Simulation summary

compound & functional & remark & result \\
\hline
ScPt$_{3}$(111) deposited on NbIr$_{3}$(111) & r2SCAN+rVV10 & - & work of separation 5.41 J/m²; shortest distance across 2.75 Å; contact potential -0.379 eV \\
Hf(10-10) deposited on YN(100) & r2SCAN+rVV10 & this method failed a lab check: work of separation & work of separation 2.09 J/m² \\
Pm-3m HfIr3(100) on Im-3m V(100) & r2SCAN+rVV10 & - & work of separation 6.22 J/m²; shortest distance across 2.40 Å; contact potential 1.29 eV \\
LaCd(110) deposited on InGaSb$_{2}$(100) [zincblende (110)] & r2SCAN+rVV10 & this method failed a lab check: work of separation & work of separation 1.54 J/m² \\
Pt(111) deposited on FeNi(101), lattice match 2 & r2SCAN+rVV10 & - & work of separation 4.84 J/m²; shortest distance across 2.41 Å; contact potential 0.712 eV \\
In$_{4}$Sn$_{3}$O$_{12}$(100) deposited on Zn$_{2}$V$_{2}$O$_{7}$(021) & r2SCAN+rVV10 & - & work of separation 0.985 J/m²; shortest distance across 1.93 Å; interface dipole -0.703 eV \\
BP(110) deposited on CaCN$_{2}$(01-12) & r2SCAN+rVV10 & - & work of separation 0.53 J/m²; shortest distance across 1.60 Å; interface dipole 3.32 eV \\
Ba$_{2}$ZnN$_{2}$(110) deposited on MgF$_{2}$(101), lattice match 2 & r2SCAN+rVV10 & - & work of separation 0.515 J/m²; shortest distance across 2.11 Å; interface dipole -0.994 eV \\
Na(100) deposited on ScS(100) & r2SCAN+rVV10 & - & work of separation 0.459 J/m²; shortest distance across 2.81 Å; contact potential -0.0611 eV \\
hexagonal NbN(10-10) deposited on Pd$_{7}$Se$_{2}$(10-1) & r2SCAN+rVV10 & - & work of separation 1.98 J/m²; shortest distance across 2.04 Å; contact potential 0.43 eV \\
Cu(111) deposited on UO$_{2}$F$_{2}$(0001) & r2SCAN+rVV10 & this method failed a lab check: work of separation & work of separation 0.482 J/m² \\
Fddd Sc2Te3(001) on P42/mnm SnO2(100) & r2SCAN+rVV10 & - & work of separation 0.889 J/m²; shortest distance across 1.93 Å; interface dipole -1.03 eV \\
Pm-3m PdCu3(110) on P4/mbm Ta3B2(110) & r2SCAN+rVV10 & - & work of separation 4.85 J/m²; shortest distance across 2.14 Å; contact potential 0.54 eV \\
Ca(001)/TiN(110) & r2SCAN+rVV10 & - & work of separation 2.51 J/m²; work of adhesion (at most twice the metal's surface energy) 1.10 J/m²; contact angle 0 degrees; spacing 1.88 Å \\
Zr$_{5}$Te$_{4}$(110) deposited on La$_{2}$SiO$_{5}$(10-1) & r2SCAN+rVV10 & this method failed a lab check: work of separation & work of separation 0.852 J/m² \\
LiTl(111) deposited on Ru(0001), lattice match 3 & r2SCAN+rVV10 & - & work of separation 2.48 J/m²; shortest distance across 2.61 Å; contact potential -1.94 eV \\
TiSe$_{2}$(0001) deposited on FeAs$_{2}$(001) & r2SCAN+rVV10 & this method failed a lab check: work of separation & work of separation 0.982 J/m² \\
rhombohedral InSe(0001) deposited on TlBiTe$_{2}$(0001) & r2SCAN+rVV10 & - & work of separation 0.18 J/m²; shortest distance across 3.25 Å; interface dipole 0.10 eV \\
IrO$_{2}$(110) deposited on Gd$_{2}$BiO$_{2}$(103) & r2SCAN+rVV10 & - & work of separation 2.46 J/m²; shortest distance across 2.04 Å; contact potential 2.34 eV \\
MgAl$_{2}$O$_{4}$(110) deposited on NdRhO$_{3}$(001) & r2SCAN+rVV10 & - & work of separation 3.05 J/m²; shortest distance across 1.77 Å; interface dipole 0.68 eV \\
Ca$_{2}$ZnN$_{2}$(001) deposited on ZnO(10-10) & r2SCAN+rVV10 & - & work of separation 1.36 J/m²; shortest distance across 2.01 Å; interface dipole -2.23 eV \\
Mo$_{3}$Ga(111) deposited on Ru(0001) & r2SCAN+rVV10 & - & work of separation 5.09 J/m²; shortest distance across 2.49 Å; contact potential -1.10 eV \\
SrBiO$_{3}$(010) deposited on CaS(100) & r2SCAN+rVV10 & - & work of separation 0.901 J/m²; shortest distance across 1.68 Å; interface dipole 0.230 eV \\
NdZn(111) deposited on K$_{2}$O(111) & r2SCAN+rVV10 & this method failed a lab check: work of separation & work of separation 1.03 J/m² \\